First-principles data

Calculations on Cd4SnTe5 in #139 with MACE-MPA-0 (machine-learned potential) yield a bulk modulus K of 42 GPa.
Calculations on Cd2Zn4S3Se3 in #156 with PBEsol yield a bulk modulus K of 64 GPa.